Calculations on YRh4B4 in P42/nmc with r2SCAN yield an a-axis CTE at 300 K of 9.0 ppm/°C, a thermal expansion coefficient along the b axis at 300 K of 9.0 ppm/°C and a c-axis CTE at 300 K of 5.9 ppm/°C.